Calculated properties

* ZrIr2Si (space group Cmcm): vdW-DF (remark: doubtful: it includes the strain energy of another functional's geometry) formation energy -0.9 eV/atom
* KCa₂Y₂Mg₂Co₆Si₆ (space group No. 139): r2SCAN+rVV10 formation energy -0.5 eV/atom